[GGA-PBEsol] MgGa (Pm-3m): conventional cell volume = 37.43 Å³, number of formula units Z = 1
[r²SCAN] orthorhombic Cu4Lu4Se7S (#44): unit cell volume = 811.9 Å³, number of formula units Z = 2, volume per atom = 25.37 Å³
[r²SCAN] Mg2Y2LuIn (P-3m1): unit-cell volume (6 atoms) = 157.9 Å³, volume per atom = 26.32 Å³
[PET-OMat-S (machine-learned potential)] orthorhombic indium aluminum nitride (InAlN2) (#33): unit cell volume (16 atoms) = 208.8 Å³